We ran r2SCAN and HSE06 on BaCu(PO<sub>4</sub>)F (space group P2<sub>1</sub>2<sub>1</sub>2<sub>1</sub>, no. 19) and found that its strongest infrared line is 1024 cm-1, its strongest infrared line's intensity is 792 km/mol, its total infrared intensity is 4690 km/mol and its highest polar longitudinal frequency is 1143 cm-1. When Nb2Co2Pt (space group P4/mbm) is calculated with DFT (r2SCAN), the permittivity at 633 nm (ε1) is 10 and the permittivity at 633 nm (ε2) is 29.